| crystal | symmetry | case | method | harmonic phonon heat capacity at 298 K calculated with a machine-learned potential [J/(mol K)] | lab value |
|---|---|---|---|---|---|
| Sc2Ge5 | Pmmn | - | PET-MAD, harmonic, at constant volume, on a structure that the potential relaxed and DFT didn't | 165.2 | - |
| Ca2Mn3O8 | C2/m | - | a learned potential, harmonic, at constant volume, without any electrons' part, on a structure that the potential relaxed and DFT didn't | 235 | - |
| CoGaAl | Cmcm | - | PET-MAD, harmonic, at constant volume, on a structure that the potential relaxed and DFT didn't | 66.3 | - |
| ScGa3O6 | Pna2_1 | - | a learned potential, harmonic, at constant volume, on a structure that the potential relaxed and DFT didn't | 182 | - |
| PdTiS2 | C2/m | - | PET-OMat, harmonic, at constant volume, on a structure that the potential relaxed and DFT didn't | 91.6 | - |
| In2AlO4 | P2/m | - | PET-MAD, harmonic, at constant volume, on a structure that the potential relaxed and DFT didn't | 130.9 | - |
| Ca2La2O5 | P-3 | - | PET-MAD, harmonic, at constant volume, on a structure that the potential relaxed and DFT didn't | 192.6 | - |
| MgAl2TiO6 | P6_3mc | - | PET-MAD, harmonic, at constant volume, on a structure that the potential relaxed and DFT didn't | 172 | - |
| BaLaSn | I4/mmm | - | a learned potential, harmonic, at constant volume, without any electrons' part, on a structure that the potential relaxed and DFT didn't | 73.8 | - |
| CrHf2Ge2TaN8 | P222_1 | - | a learned potential, harmonic, at constant volume, without any electrons' part, on a structure that the potential relaxed and DFT didn't | 252 | - |
| LaScHfO5 | Pnma | - | PET-MAD, harmonic, at constant volume, on a structure that the potential relaxed and DFT didn't | 157.6 | - |
| YCu3O6 | P63mc | - | PET-MAD, harmonic, at constant volume, on a structure that the potential relaxed and DFT didn't | 188 | - |
| ZnMn2SiS5 | Cmm2 | - | PET-OMat, harmonic, at constant volume, on a structure that the potential relaxed and DFT didn't | 198.9 | - |
| LiSiB | F-43m | - | a learned potential, harmonic, at constant volume, without any electrons' part, on a structure that the potential relaxed and DFT didn't | 48.3 | - |
| Pt31GeS32 | Imm2 | - | a learned potential, harmonic, at constant volume, without any electrons' part, on a structure that the potential relaxed and DFT didn't | 1370 | - |
| PdAgGa2 | C2/m | - | PET-MAD, harmonic, at constant volume, on a structure that the potential relaxed and DFT didn't | 96.4 | - |
| AlSi | Pmma | - | PET-MAD, harmonic, at constant volume, on a structure that the potential relaxed and DFT didn't | 42.6 | - |
| Gd3Ni2Pb | Pnma | - | PET-OMat, harmonic, at constant volume, on a structure that the potential relaxed and DFT didn't | 146.4 | - |
| Fe3Ru3Ag | Pmm2 | - | PET-OMat, harmonic, at constant volume, on a structure that the potential relaxed and DFT didn't | 162.4 | - |
| Al4Ge3 | P-4m2 | - | PET-MAD, harmonic, at constant volume, on a structure that the potential relaxed and DFT didn't | 160.3 | - |
| La2AlSe5 | Cm | - | PET-MAD, harmonic, at constant volume, on a structure that the potential relaxed and DFT didn't | 189.6 | - |
| NbCuSiSb | Cmcm | - | PET-MAD, harmonic, at constant volume, on a structure that the potential relaxed and DFT didn't | 91.6 | - |
| PrZn3WN5 | P21 | - | PET-OMat, harmonic, at constant volume, on a structure that the potential relaxed and DFT didn't | 198 | - |
| hexagonal rhodium monoboride (RhB) | - | - | a learned potential, harmonic, at constant volume, without any electrons' part, on a structure that the potential relaxed and DFT didn't | 39.2 | - |
| HT-TiPtGe | Pnma | element: Pt | a learned potential, harmonic, at constant volume, without any electrons' part, on a structure that the potential relaxed and DFT didn't | 69.6 | - |
| LaYMo2N6 | C2/c | - | PET-MAD, harmonic, at constant volume, on a structure that the potential relaxed and DFT didn't | 189 | - |
| CoSnTa2O8 | Cmmm | - | a learned potential, harmonic, at constant volume, without any electrons' part, on a structure that the potential relaxed and DFT didn't | 223 | - |
| AgHgZnInSeS3 | P1 | - | a learned potential, harmonic, at constant volume, without any electrons' part, on a structure that the potential relaxed and DFT didn't | 184.8 | - |
| Ru3Te5 | Cmc2_1 | - | PET-MAD, harmonic, at constant volume, on a structure that the potential relaxed and DFT didn't | 190.4 | - |
| ZnSn2Sb2 | C2 | - | PET-MAD, harmonic, at constant volume, on a structure that the potential relaxed and DFT didn't | 120.0 | - |
| silicon(IV) oxide (SiO2) | R-3c | - | a learned potential, harmonic, at constant volume, without any electrons' part, on a structure that the potential relaxed and DFT didn't | 43.5 | SiO2 (quartz, P3121): heat capacity 42.6 J/(mol K) |
| hexagonal pentatitanium trisilicide (Ti5Si3) | - | - | a learned potential, harmonic, at constant volume, without any electrons' part, on a structure that the potential relaxed and DFT didn't | 172.0 | heat capacity 187 J/(mol K) (298.15 K) |